Computed values

| compound | symmetry | method | remark | total magnetic moment per formula unit [μB] |
|---|---|---|---|---|
| SrNb6O16 | Cm, #8 | hybrid DFT (HSE06) | - | 0.00 |
| CeOsSi3 | I4mm, #107 | DFT (r2SCAN) | - | 0.00 |
| BaCu2O2 | I41/amd | hybrid DFT (HSE06) | - | 0.00 |
| Cr4N3 | I4/mmm | DFT-PBEsol | doubtful; another spin order may be lower | 1.56 |
| HfCoVSi2 | I-4m2, #119 | DFT-PBE | another spin order may be lower | 1.81 |
| SnVF8 | Cmmm, #65 | r²SCAN+rVV10 | the magnetic order is undecided | 1.0 |
| La3YCo4 | Imm2, #44 | DFT (r2SCAN) | another spin order may be lower | 2.25 |
| Ca2PtIrO6 | P21/c, #14 | DFT (r2SCAN) | - | 0.00 |
| BeCN2 | Cmc21 | DFT (r2SCAN) | - | 0.00 |
| Cr5Se5S2Cl | Cm, #8 | DFT (r2SCAN) | - | 15.00 |
| InAsO4 | I-4 | hybrid DFT (HSE06) | - | 0.00 |
| PrPd3Be2 | P6/mmm, #191 | DFT (r2SCAN) | 4f moments left out | 0.00 |
| potassium triniobate | Cmcm, #63 | r²SCAN+rVV10 | - | 0.00 |
| K3BC2N2 | I4/mmm, #139 | r²SCAN+rVV10 | - | 0.00 |
| Tl2WO3F2 | Pmm2, #25 | DFT (r2SCAN) | - | 0.00 |
| Fe3Ni3Cd2C2 | P4mm, #99 | DFT (r2SCAN) | another spin order may be lower | 7.37 |
| Pb2InGaTe5 | P21/c, #14 | r²SCAN+rVV10 | - | 0.00 |
| La2MgSiO6 | R-3, #148 | DFT (r2SCAN) | - | 0.00 |
| K2CeThTe4 | P2/m, #10 | r²SCAN+rVV10 | - | 0.00 |
| VHf2Se4S2 | C2/m | rVV10 | another spin order may be lower | 1.09 |
| Ti2Ag | Cmcm | HISS | other calculations of this phase find no net moment | 2.18 |
| MnFe8Co3Ni4 | P4mm | DFT (r2SCAN) | another spin order may be lower | 32.54 |
| Fe13Co2 | C2/m, #12 | DFT (r2SCAN) | - | 37.90 |
| RbTlOsF6 | P312, #149 | DFT (r2SCAN) | - | 0.00 |